Crystal; Space group; Case; Theory; Remark; Result
AlTa4W5; P4/mmm, tetragonal; -; EAM (force field); -; lowest optical phonon at the zone centre (negative if imaginary) 47.84 cm⁻¹
LaNiZn11; C2/m, monoclinic; -; DFT (r2SCAN); -; "field gradient Vzz (La) 7.00 ×10²¹ V/m²; field gradient's asymmetry (La) 0.74; quadrupole coupling size (La) 34.9 MHz; highest NQR line (La) 7.04 MHz; field gradient Vzz (Ni) -1.32 ×10²¹ V/m²; field gradient's asymmetry (Ni) 0.93"
BaO3Sb; C2/m, monoclinic; -; r2SCAN shifted to the HSE06 gap; -; "refractive index at 589 nm (at 25° from a) 2.62; refractive index at 589 nm (along b) 2.63; refractive index at 589 nm (at 11° from c) 2.65"
GeSiTa2Ti2; P4mm, tetragonal; cell parameters taken from Zr2Ti2GeSi; hybrid DFT (HSE06); -; lowest optical phonon at the zone centre (negative if imaginary) -51.96 cm⁻¹
Ir2Sm5; C2/c, monoclinic; (001) face, outermost layer a half-occupied layer of Sm, subsurface Sm and SmIr; DFT (r2SCAN); -; tensile surface stress averaged over directions 1.0 N/m
BaCo2O8P2; P2_1/c, monoclinic; -; r2SCAN+U and HSE06; -; "electronic permittivity 2.71; ionic permittivity 5.39; refractive index 1.65; birefringence 0.038; reflectance below the gap 0.060; electronic polarisability 16.2 Å³ per formula unit"
C2GeSi2Sn5; Cm, monoclinic; -; DFT (PBEsol); -; volume 22.1 Å³/atom
GaAlTe2; P-6m2; electrons; r2SCAN+SOC; The undoped crystal's own electrons and holes change the coefficient by 10 μV/K or more up to 10¹⁸ per cm³ at 900 K, and the second set's often at heavier doping and lower temperature too. Those values hang on the gap, and on giving electrons and holes the same relaxation time. r2SCAN usually makes a gap too narrow. HSE06 gives these bands a gap of 1.10 eV; "highest power factor over relaxation time (300 K) 10 ×10¹⁰ W/(m K² s); highest power factor over relaxation time (600 K) 22 ×10¹⁰ W/(m K² s); highest power factor over relaxation time (900 K) 38 ×10¹⁰ W/(m K² s)"